{"formula": "Sr₅Nb₄O₁₅", "sg": "P3̄c1, No. 165", "xc": "DFT (r2SCAN)", "hole mass (in the ab plane) [m_e]": 4.8, "hole mass (along c) [m_e]": 24}
{"formula": "ordered Hg₀.₅Cd₀.₅Te", "sg": "P4̄m2, No. 115", "xc": "r2SCAN+rVV10", "hole mass (in the ab plane) [m_e]": 0.53, "hole mass (along c) [m_e]": 0.54}